| Crystal | Symmetry | System | Method | Remark | Result |
|---|---|---|---|---|---|
| triclinic LiWF6 | P-1 | - | r²SCAN+U | - | Pugh ratio (K/G) 0.90; longitudinal wave speed cL 2.88 km s⁻¹; transverse sound velocity 1.93 km s⁻¹; Debye-averaged speed of sound 2.10 km s⁻¹; Debye temp. 267 K; minimum lattice thermal conductivity 0.68 W/(m K) |
| orthorhombic Ba2MgBiSb | Cmc21 | barium-on-magnesium antisite, Δμ at the growth limit of lowest defect ΔHf | r²SCAN+rVV10 with HSE06 band edges | - | E_form at the VBM (q = 0) 1.14 eV |
| cubic PtGeSe | P213 | - | r2SCAN | - | incompressibility 135 GPa |
| hexagonal Cr5Ge3C | P63/mcm | substitutional boron on the carbon site, with 16.7% boron | r2SCAN | doubtful: the run may have ended in a false, metastable or unconverged electronic or spin state | total spin moment ms of the cell 41.54 μB; largest on-site spin moment 2.258 μB |
| Mg2PtSn2 | C2/m | - | r2SCAN | - | DOS at EF with SOC 0.34 per eV per atom |
| tetragonal TaVGe | P4/nmm | - | PBEsol | - | V/N 14.9 Å3/atom |
| rhombohedral Cu5Ga | R32 | - | r2SCAN | - | formation energy from the elements -0.07 eV/atom |
| hexagonal LaPd6Si4 | P-6m2 | - | r2SCAN | - | electron-phonon interaction constant λel-ph 0.37; share of the total EPC constant due to the three lowest-frequency phonon branches 22 %; critical temperature for superconductivity 0.14 K; Tc^aniso 0.21 K; Tc (McMillan) 0.17 K; critical temperature Tc estimated with the Allen–Dynes equation 0.18 K |
| orthorhombic YCu3O2(SeO3)2Cl | Pmmn | 300 K | r2SCAN | - | phononic part of the thermal conductivity for heat flow along the crystallographic a axis 1.4 W/(m K); lattice thermal conductivity along the b axis 1.5 W/(m K); κL along c 0.84 W/(m K) |
| monoclinic CuAsO4 | C2/m | - | r²SCAN and r²SCAN+rVV10 | - | εs 12.7 |
| La8Cu7O19 | C2/c | - | r2SCAN | - | magnetic moment per atom 0.00 μB per atom |
| trigonal InAl4BAs6 | P3m1 | - | r2SCAN | - | C44 38.25 GPa; νH 0.269; empirical Vickers hardness estimate 6.252 GPa; longitudinal wave velocity of the polycrystalline aggregate 5.561 km s⁻¹; aggregate shear-wave velocity VS 3.126 km s⁻¹; Debye temperature from elastic constants 367.9 K |
| V2AlC(0001)/TlInS2(0001) | - | - | r²SCAN+rVV10 | - | smallest cross-interface atomic separation 2.64 angstrom; interface dipole (ID) 1.05 eV |
| orthorhombic La2Ir3Sn5 | Cmc21 | Mössbauer hyperfine parameters of 119Sn | r2SCAN | - | mean isomer shift δ with respect to CaSnO3 or SnO2 1.82 mm/s |
| P-4m2 Si3Ge(112) [diamond structure (110)] on Pnna SnWO4(010) | - | - | r²SCAN+rVV10 | - | work of separation W_sep 0.70 J/m^2; smallest cross-interface atomic separation 2.69 angstrom; interface dipole (ID) 0.47 eV |
| triclinic KRuH2Cl8 | P-1 | - | r²SCAN+rVV10 | - | Néel point 39 K; mean-field transition temperature TMF 65 K; paramagnetic Curie temperature θp -65 K; magnon bandwidth 11 meV; maximum spin-wave velocity 8.4 km s⁻¹; slowest magnon speed 3.0 km s⁻¹ |